First-principles data

Compound & Symmetry & Functional & Volume [Å^3/atom] \\
\hline
monoclinic Mg1 O4 Ru1 & P2$_{1}$/c & r2SCAN & 10.7 \\